When Sr4Sn2Bi5 (space group P2/m) is calculated with DFT (PBEsol), the cell volume V (11 atoms) is 369.4 Å³.